GGA-PBE predicts that MgMnC₂O₆ [R3̄] has a cell volume V (hexagonal axes, Z = 3) of 302.3 Å³. PET-OMat-S (machine-learned potential) predicts that the Co-Cu compound Co₃Cu [P6̄m2] has a volume of the unit cell (Z = 1) of 44.29 Å³. GGA-PBE predicts that Li₂HF₃ [P6̄m2] has a unit cell volume (6 atoms) of 51.54 Å³. GGA-PBEsol predicts that the scandium yttrium nitride Sc₅YN₆ [C2/m] has a volume of the unit cell (Z = 2) of 280.3 Å³.